orthorhombic Ir2TiSi (space group Cmcm) by DFT-r2SCAN => volume of the conventional unit cell 226.7 Å³, number of formula units Z 4
tetragonal Sr4CaBi2O2 (space group P4/mmm) by DFT-PBEsol => cell volume (Z = 1) 246.6 Å³
tetragonal ordered Ga0.5Al0.5P (space group P-4m2) by PW91 => unit-cell volume 84.19 Å³, number of atoms in the cell 4, volume per atom 21.05 Å³
cubic MgZnSn (space group F-43m) by PET-OMat-S (machine-learned potential) => cell volume (12 atoms) 269.8 Å³
hexagonal NbMoTe4 (space group P-6m2) by rev-vdW-DF2 => volume of the conventional unit cell (Z = 1) 155.2 Å³
tetragonal SrRu2As2 (space group I4/mmm) by r2SCAN+rVV10 => unit cell volume 195.7 Å³, number of formula units Z 2
orthorhombic Ra2Ba2O(O2)3 (space group Pmma) by r2SCAN+rVV10 => volume of the unit cell (Z = 2) 410.1 Å³
hexagonal Y3Ni2CuAl3 (space group P-62m) by DFT-PBEsol => cell volume 160.9 Å³, number of atoms in the cell 9
cubic Ac4Pb3 (space group I-43d) by r2SCAN+rVV10 => cell volume 1077 Å³, number of formula units Z 4
tetragonal Cs2SnCdCl6 (space group P4/mmm) by DFT (LDA) => cell volume V (10 atoms) 296.4 Å³
chalcopyrite MgSiP2 by PBEsol+D3(BJ) => conventional cell volume (16 atoms) 327.1 Å³, volume per atom 20.44 Å³
full-Heusler MnNi2Sb by OFR2 => cell volume 214.4 Å³, number of formula units Z 4
orthorhombic ZrCuSi (space group Pnma) by DFT-r2SCAN => unit-cell volume 185.1 Å³, number of formula units Z 4, volume per atom 15.43 Å³
IrPb (space group R-3m) by PET-OMAD-S (machine-learned potential) => unit-cell volume (hexagonal axes) 116.1 Å³, number of formula units Z 3
NaLiBi2Se4 (space group R3m) by r2SCAN+rVV10 => volume of the conventional unit cell (hexagonal axes, 24 atoms) 634.1 Å³, volume per atom 26.42 Å³
trigonal PbCdTe2 (space group P3m1) by DFT-r2SCAN => unit-cell volume (4 atoms) 163.5 Å³
monoclinic Ga2AlInAsP3 (space group Cm) by DFT (LDA) => cell volume (16 atoms) 343.2 Å³
hexagonal Rh5B4 (space group P63/mmc) by PET-OMat-S (machine-learned potential) => unit-cell volume 196.6 Å³, number of atoms in the cell 18, volume per atom 10.92 Å³
Pt2Ti9N8 (space group R-3m) by DFT-r2SCAN => unit cell volume (hexagonal axes) 597.4 Å³, number of atoms in the cell 57
MgAs2I8 (space group P-1) by r2SCAN+rVV10 => volume of the conventional unit cell (Z = 1) 405.7 Å³
hexagonal CsMo3Se3 (space group P63/m) by r2SCAN+rVV10 => cell volume V 355.2 Å³, number of atoms in the cell 14
Co2PdPt (space group P4/mmm) by OFR2 => volume of the unit cell (Z = 1) 51.50 Å³
cubic Pt6HfO8 (space group Fm-3m) by DFT-r2SCAN => cell volume (Z = 4) 874.2 Å³
tetragonal ordered Si0.3Ge0.7 (space group I-4m2) by DFT-PBEsol => volume of the unit cell 437.5 Å³, number of atoms in the cell 20, volume per atom 21.88 Å³
monoclinic HfZrTi2Mo2N6 (space group Pm) by DFT-r2SCAN => unit cell volume (12 atoms) 127.1 Å³, volume per atom 10.59 Å³
triclinic Al2TaO5 (space group P1) by DFT-r2SCAN => conventional cell volume 467.5 Å³, number of atoms in the cell 48
monoclinic PtPd6Ag2 (space group C2/m) by PET-MAD-S 1.6 (machine-learned potential) => cell volume (18 atoms) 278.3 Å³, volume per atom 15.46 Å³
orthorhombic Mg3ZnO4 (space group Cmmm) by DFT-PBEsol => unit cell volume 151.4 Å³, number of formula units Z 2
KLiZrSe3 (space group Cmcm) by DFT-HSE06 => conventional cell volume (Z = 4) 600.2 Å³
orthorhombic Cd2Sn2AsP3 (space group Fmm2) by DFT-PBE => cell volume 861.7 Å³, number of formula units Z 4
tetragonal BaZn2Sb (space group P4mm) by DFT-HSE06 => unit cell volume (4 atoms) 118.8 Å³, volume per atom 29.69 Å³
orthorhombic Ba2RuNbO6 (space group Pmmm) by SevenNet-0 (machine-learned potential) => conventional cell volume (Z = 1) 139.5 Å³